First-principles data

| crystal | space group | theory | remark | magnetic moment [μB per formula unit] |
|---|---|---|---|---|
| orthorhombic BaPbRu2O6 | Imm2 | r2SCAN meta-GGA | another spin order may be lower | 4.02 |
| tetragonal HgPdCl4 | P-421m | r²SCAN+rVV10 | - | 0.00 |
| trigonal Co3Ag2Ni3 | P3m1 | GGA-PBEsol | another spin order may be lower | 6.76 |
| tetragonal LaMgZnNbN4 | I-4 | r2SCAN meta-GGA | - | 0.00 |
| triclinic CsRuClO6 | P-1 | r2SCAN meta-GGA | - | 0.00 |
| rhombohedral CuCrAsBr | R3m | RPBE | another spin order may be lower | 3.0 |
| PbPtS | P213 | r²SCAN+rVV10 | - | 0.00 |
| orthorhombic RbCeCuSe3 | Cmcm | r²SCAN+rVV10 | - | 0.00 |